crystal & space group & system & functional & lattice contribution to the thermal conductivity [W/m-K] & lattice contribution to thermal conductivity in the isotopically pure limit [W/m-K] & κ$_{ph}$ with boundary scattering for 100 nm grains [W/m-K] & lattice thermal diffusivity α$_L$ [mm²/s] & isochoric volumetric heat capacity [MJ/(m³ K)] & mode-heat-capacity-weighted average anharmonic linewidth as a percentage of frequency \\
\hline
BaCuV2O7 & Pnma & at 600 K & DFT-r2SCAN & 1.6 & 1.6 & 1.5 & 0.60 & 2.68 & 6.5 \\